Computed values

| Formula | Theory | Remark | Electron barrier [eV] | Hole barrier [eV] |
|---|---|---|---|---|
| MnSb contact to H-terminated diamond(111) | r2SCAN with HSE06 band edges | this method failed its lab check | 4.82 | 0.48 |
| orthorhombic VB(010) on orthorhombic Te$_2$SO$_7$(010) | r2SCAN+rVV10 with HSE06 band edges | this method failed a lab check: a barrier's change between two metals on one substrate | 1.05 | 3.78 |
| orthorhombic W$_2$C(010) on rhombohedral KLuS$_2$(10$\bar{1}$4) | r2SCAN+rVV10 with HSE06 band edges | this method failed a lab check: a barrier's change between two metals on one substrate | 0.97 | 2.31 |
| orthorhombic Co$_2$Si(100) on orthorhombic Ca$_3$SiO(110) | r2SCAN+rVV10 with HSE06 band edges | this method failed a lab check: a barrier's change between two metals on one substrate | 0.88 | -0.33 |
| ML WS$_2$/As(0001) | r2SCAN+rVV10 with HSE06 band edges | this method failed a lab check: a barrier's change between two contacts, against spectra | 0.614 | 1.45 |
| α-MoB(001) on cubic SrZrO$_3$(100) | r2SCAN+rVV10 with HSE06 band edges | this method failed a lab check: a barrier's change between two metals on one substrate | 2.03 | 2.82 |
| Pm-3m TiIr3(100) on F-43m LiAlGe(100) | r2SCAN+rVV10 with HSE06 band edges | this method failed a lab check: a barrier's change between two metals on one substrate | 0.23 | 0.10 |
| β-W(100) on orthorhombic Ag$_2$BaSnS$_4$(001) | r2SCAN+rVV10 with HSE06 band edges | this method failed a lab check: a barrier's change between two metals on one substrate | 0.829 | 0.492 |
| RhO$_2$ contact to α-Ga$_2$O$_3$(11$\bar{2}$0) | r2SCAN with HSE06 band edges | this method failed its lab check | 2.32 | 2.30 |
| Ni$_4$B$_3$ contact to 6H-SiC(0001) | r2SCAN with HSE06 band edges | this method failed its lab check | 1.39 | 1.52 |
| Fm-3m Ag(100) on P-3m1 Pr2O2S(0001) | r2SCAN+rVV10 with HSE06 band edges | this method failed a lab check: a barrier's change between two metals on one substrate; 4f levels left out | 1.62 | 2.26 |
| A15 Cr$_3$Si(110) on skutterudite CoSb$_3$(110) | r2SCAN+rVV10 with HSE06 band edges | this method failed a lab check: a barrier's change between two metals on one substrate | 0.655 | 0.139 |